Simulation summary

Calculations on TlBa6Lu2Ta3O18 (space group I4/m) with r2SCAN yield a volume of the conventional unit cell of 890.4 Å³ and a number of formula units Z of 2.
With r2SCAN, we obtain for Mg4InSn (space group P4/mmm) a volume of the conventional unit cell of 155.5 Å³, a number of formula units Z of 1 and a volume per atom of 25.91 Å³.
With r2SCAN50, we obtain for Ge4SeTe3 (space group Cmmm) a volume of the conventional unit cell (16 atoms) of 403.1 Å³ and a volume per atom of 25.19 Å³.
Calculations on Sr2Ag3Zn (space group Fmmm) with r2SCAN yield a volume of the conventional unit cell (48 atoms) of 1265 Å³.
With r2SCAN+rVV10, we obtain for PdSb3Se6 (space group P21/m) a volume of the conventional unit cell of 534.0 Å³ and a number of atoms in the cell of 20.
Calculations on CsCd4P3 (space group P4/mmm) with r2SCAN+rVV10 yield a volume of the conventional unit cell (Z = 1) of 205.4 Å³.
With r2SCAN, we obtain for Tl3Sb3O11 (space group R-3) a volume of the conventional unit cell (hexagonal axes) of 2670 Å³, a number of formula units Z of 12 and a volume per atom of 13.09 Å³.
With r2SCAN, we obtain for LaIr2Al9 (space group I41/amd) a volume of the conventional unit cell of 801.6 Å³ and a number of atoms in the cell of 48.
Calculations on Ga3AlSb3N (space group Pmm2) with WC yield a volume of the conventional unit cell (8 atoms) of 185.6 Å³.
With r2SCAN, we obtain for Ta2WMn (space group Fm-3m) a volume of the conventional unit cell of 249.2 Å³, a number of formula units Z of 4 and a volume per atom of 15.57 Å³.
With r2SCAN+rVV10, we obtain for NaGaTe2 (space group I-42d) a volume of the conventional unit cell (Z = 4) of 526.1 Å³ and a volume per atom of 32.88 Å³.
Calculations on Pd2P4S5O7 (space group P1) with r2SCAN yield a volume of the conventional unit cell of 298.2 Å³ and a number of formula units Z of 1.
Calculations on MoPt2-type VPt2 (space group Immm) with PBEsol yield a volume of the conventional unit cell of 85.06 Å³ and a number of atoms in the cell of 6.
With PBEsol, we obtain for InSiGeNbO8 (space group I-4m2) a volume of the conventional unit cell of 263.8 Å³, a number of atoms in the cell of 24 and a volume per atom of 10.99 Å³.
Calculations on anti-ReO3 copper(I) nitride with PBEsol+U yield a volume of the conventional unit cell of 52.77 Å³ and a number of atoms in the cell of 4.
Calculations on fluorite calcium fluoride with LDA yield a volume of the conventional unit cell of 154.6 Å³ and a number of formula units Z of 4.